Simulation summary

Pd<sub>2</sub>BaS<sub>4</sub> in P2<sub>1</sub>/m, bromine substituting for sulfur (Br<sub>S</sub>), 2e Wyckoff site, (x, y, z) = (0.8, 0.25, 0.51) | HSE06 | (+/0) defect level above the top of the valence band 0.70 eV | (+/0) defect level below the bottom of the conduction band 1.08 eV | (0/-) defect level above the top of the valence band 1.30 eV | (0/-) defect level below the bottom of the conduction band 0.49 eV
RbDyO2 in R-3m | r2SCAN with HSE06 band edges (remark: only lower bounds) | p-type Fermi-level pinning energy relative to the valence band maximum 0.43 eV | n-type pinning energy below the conduction band minimum 1.22 eV